DFT results

| Compound | Symmetry | Theory | Remark | Log moment slope with log volume | Hydrostatic bulk modulus [GPa] |
|---|---|---|---|---|---|
| CoS5Y6 | C2/m, monoclinic | DFT-r2SCAN | - | 0.57 | 81.4 |
| Ba2Co4Nd2O11 | P2/m, monoclinic | r²SCAN+U | 4f moments left out | 0.21 | 144 |
| perovskite-type BRh3Tb | - | DFT-r2SCAN | 4f moments left out | 6.46 | 196 |
| Ba2MgO6Ta | Fm-3m, cubic | DFT-r2SCAN | - | 0.30 | 126 |
| BaCaSr4 | C2/m, monoclinic | DFT-r2SCAN | - | 0.13 | 11.8 |
| AlTi6Zn | P4/mmm, tetragonal | DFT-r2SCAN | - | 4.59 | 108 |
| Be12V | I4/mmm, tetragonal | DFT-r2SCAN | - | 2.56 | 132 |
| CoSiTi | Pnma, orthorhombic | DFT-r2SCAN | - | 2.99 | 184 |
| AlFe3Nb2 | P63/mmc, hexagonal | DFT-r2SCAN | - | 1.79 | 164 |
| Al2Fe7Y3 | R-3m, rhombohedral | DFT-r2SCAN | - | 0.96 | 93.9 |
| AgNi4Y | F-43m, cubic | DFT-r2SCAN | - | 1.50 | 149 |
| ScRhPt6 | P4/mmm | DFT-r2SCAN | - | 2.55 | 234 |